Compound	Symmetry	Theory	States at the Fermi level [per eV per atom]
tetragonal LaSc2Fe	#123	DFT (r2SCAN)	1.29
rhombohedral LaAu3In7	#167	DFT (r2SCAN)	0.24
trigonal BaCaAu2P2	#164	DFT (r2SCAN)	0.080
tetragonal LaRuGeN	#129	DFT (r2SCAN)	0.32
Mn4InC2As	P-6m2	DFT (r2SCAN)	0.16
Li3MgHg2	P-3m1	DFT (r2SCAN)	0.29
orthorhombic Y4InGe3	#25	DFT (r2SCAN)	0.52
Sc2NbCo5Si2	P4/mbm	DFT (r2SCAN)	0.34
trigonal La3As2Te	#164	r²SCAN+rVV10	0.28
Na3Np3PuS8	R-3m	DFT (r2SCAN)	0.46
rhombohedral Ti6InC	#148	DFT (r2SCAN)	0.70
tetragonal MnZnAl2	#139	DFT (r2SCAN)	0.24